First-principles data

SrPtAl$_{3}$ in I4mm was studied in DFT (PBEsol), where its D(E) averaged from about 0.2 eV below to about 0.2 eV above E$_{F}$ equals 0.458 states/eV per atom, its VRH shear modulus G equals 37.52 GPa, its Young's modulus (Voigt–Reuss–Hill average) equals 97.43 GPa, its elastic constant C$_{11}$ equals 125.3 GPa, its elastic constant C$_{12}$ equals 38.57 GPa and its elastic constant C$_{13}$ equals 67.92 GPa.